tetragonal Sn3Sr (P4mm) / r2SCAN / Sr-4d N(E_F) per eV per Sr atom: 0.20 / Sn-5s N(E_F) per eV per Sn atom: 0.020 / Sn-5p N(E_F) per eV per Sn atom: 0.24
tetragonal RhFeHf2 (P4/mmm) / r2SCAN / Hf-5d N(E_F) per eV per Hf atom: 0.42 / Fe-3d N(E_F) per eV per Fe atom: 0.39 / Rh-4d N(E_F) per eV per Rh atom: 0.49